Calculated properties

GGA-PBE gives tetragonal Ti$_{5}$Cr$_{2}$Rh in I4/mcm, #140 a conventional cell volume of 495.0 Å³ and a number of atoms in the cell of 32.